1. LuOI (P4/nmm, #129): PBEsol+D3 volume of the unit cell 128.4 Å³, number of atoms in the cell 6, volume per atom 21.40 Å³